Calculated properties

When Dy3WO6(BO3) (space group P63) (at 300 K) is calculated with r²SCAN, the median heat-carrier MFP is 24 nm, the thermal-conductivity-weighted median phonon group velocity is 2.6 km/s and the thermal-conductivity-weighted median phonon lifetime is 8.1 ps.
When ScAgBaS3 (space group P2_1/m, No. 11) (T/K = 300) is calculated with r²SCAN, the median heat-carrier MFP is 33 nm, the thermal-conductivity-weighted median phonon group velocity is 2.4 km/s and the thermal-conductivity-weighted median phonon lifetime is 15 ps.
When CsIn3 (space group I-4m2) (at 300 K) is calculated with r²SCAN, the median heat-carrier MFP is 20 nm, the thermal-conductivity-weighted median phonon group velocity is 1.4 km/s and the thermal-conductivity-weighted median phonon lifetime is 12 ps.
When CsTmS2 (space group R-3m) (at 300 K) is calculated with r²SCAN+rVV10, the median heat-carrier MFP is 29 nm, the thermal-conductivity-weighted median phonon group velocity is 1.9 km/s and the thermal-conductivity-weighted median phonon lifetime is 14 ps.
We ran r²SCAN on Zr2BaO5 (space group C2/m, No. 12) (T/K = 300) and found that its median heat-carrier MFP is 2.9 nm, its thermal-conductivity-weighted median phonon group velocity is 2.5 km/s and its thermal-conductivity-weighted median phonon lifetime is 1.7 ps.
We ran r²SCAN on V2ZnO6 (space group P-1, No. 2) (T/K = 600) and found that its median heat-carrier MFP is 7.2 nm, its thermal-conductivity-weighted median phonon group velocity is 3.1 km/s and its thermal-conductivity-weighted median phonon lifetime is 2.3 ps.
When ZrMg6O8 (space group Fm-3m, No. 225) (T/K = 600) is calculated with r²SCAN, the median heat-carrier MFP is 21 nm, the thermal-conductivity-weighted median phonon group velocity is 4.9 km/s and the thermal-conductivity-weighted median phonon lifetime is 3.2 ps.
We ran r²SCAN on Ta3LuO9 (space group Pnma, No. 62) (T/K = 300) and found that its median heat-carrier MFP is 24 nm, its thermal-conductivity-weighted median phonon group velocity is 2.5 km/s and its thermal-conductivity-weighted median phonon lifetime is 8.1 ps.
When VSnMg2O6 (space group P1, No. 1) (T/K = 600) is calculated with r²SCAN+U, the median heat-carrier MFP is 27 nm, the thermal-conductivity-weighted median phonon group velocity is 4.2 km/s and the thermal-conductivity-weighted median phonon lifetime is 5.2 ps.
When RuFeHfGe (space group F-43m, No. 216) (T/K = 600) is calculated with r²SCAN, the median heat-carrier MFP is 17 nm, the thermal-conductivity-weighted median phonon group velocity is 2.7 km/s and the thermal-conductivity-weighted median phonon lifetime is 5.9 ps.
We ran r²SCAN+rVV10 on In4HgP4S (space group R3m, No. 160) (T/K = 600) and found that its median heat-carrier MFP is 11 nm, its thermal-conductivity-weighted median phonon group velocity is 1.9 km/s and its thermal-conductivity-weighted median phonon lifetime is 6.2 ps.
We ran r²SCAN on LiTa3O8 (space group C2/c) (at 300 K) and found that its median heat-carrier MFP is 22 nm, its thermal-conductivity-weighted median phonon group velocity is 2.4 km/s and its thermal-conductivity-weighted median phonon lifetime is 8.3 ps.